When MgZrFe4 in F-43m is calculated with r2SCAN+rVV10, the conventional cell volume is 341.2 Å³ and the number of atoms in the cell is 24.
When Hf3TiCN3 in I4mm is calculated with PET-OMat-S (machine-learned potential), the cell volume V (16 atoms) is 183.5 Å³ and the volume per atom is 11.47 Å³.
When monoclinic Nb4Ru in #12 is calculated with PBEsol, the volume of the unit cell (10 atoms) is 165.2 Å³.
When Cu2InAlO4 in C2/m is calculated with PBEsol, the cell volume V is 187.7 Å³ and the number of formula units Z is 2.
When tetragonal Ta in #136 is calculated with PBE, the cell volume is 560.2 Å³ and the number of atoms in the cell is 30.
When rhombohedral AsB7N6 in #160 is calculated with r2SCAN, the unit-cell volume (hexagonal axes) is 308.6 Å³, the number of atoms in the cell is 42 and the volume per atom is 7.348 Å³.
We ran PET-MAD-S 1.6+D3(BJ) (machine-learned potential) on monoclinic At4BeZn in #5 and found that its conventional cell volume (Z = 2) is 454.4 Å³.
We ran OFR2 on rhombohedral SeTeZn2 in #160 and found that its cell volume V (hexagonal axes, 24 atoms) is 599.6 Å³.
We ran r2SCAN on orthorhombic Hf2O6Ti in #60 and found that its cell volume is 410.4 Å³ and its number of formula units Z is 4.
We ran HSE06 on rhombohedral Cr3Cu2NbS8 in #166 and found that its volume of the conventional unit cell (hexagonal axes, 42 atoms) is 745.2 Å³.
When tetragonal Ag2Mg3W5 in #129 is calculated with r2SCAN, the unit cell volume is 1378 Å³ and the number of formula units Z is 8.
When trigonal AsGaIn2Sb2 in #156 is calculated with PBE, the conventional cell volume is 195.4 Å³ and the number of atoms in the cell is 6.
When Sr3ZrTi2O9 in P4/mmm is calculated with PBE, the cell volume is 196.5 Å³ and the number of formula units Z is 1.
When delafossite AgInO2 in R-3m is calculated with PET-OMAD-S+D3(BJ) (machine-learned potential), the volume of the unit cell (hexagonal axes) is 172.2 Å³ and the number of formula units Z is 3.
We ran MACE-MPA-0 (machine-learned potential) on orthorhombic BaCu2Te2 in #62 and found that its cell volume is 530.7 Å³ and its number of atoms in the cell is 20.
When Au4ZnGa2 in R-3m is calculated with r2SCAN, the volume of the unit cell (hexagonal axes) is 366.0 Å³ and the number of formula units Z is 3.
We ran r2SCAN+U on monoclinic Fe2O5Ti in #15 and found that its unit cell volume (Z = 4) is 335.7 Å³.
When ScGaO3 in R3c is calculated with MACE-MPA-0 (machine-learned potential), the cell volume (hexagonal axes, Z = 6) is 328.7 Å³ and the volume per atom is 10.96 Å³.
We ran HSE06 on BeCd5O6 in P3m1 and found that its unit-cell volume is 180.1 Å³ and its number of atoms in the cell is 12.
When NbS3-I in P-1 is calculated with rev-vdW-DF2, the cell volume is 306.0 Å³, the number of atoms in the cell is 16 and the volume per atom is 19.12 Å³.
When A15 Nb3Si is calculated with r2SCAN, the unit cell volume (Z = 2) is 132.3 Å³.
When tetragonal CeCoGe2Si in #107 is calculated with SevenNet-l3i5 (machine-learned potential), the unit-cell volume (10 atoms) is 176.9 Å³ and the volume per atom is 17.69 Å³.
We ran r2SCAN on monoclinic BiCu4In3SbSn3 in #6 and found that its volume of the unit cell (Z = 2) is 535.3 Å³.
We ran r2SCAN+rVV10 on monoclinic IrRh2S4 in #12 and found that its unit cell volume is 224.6 Å³ and its number of formula units Z is 2.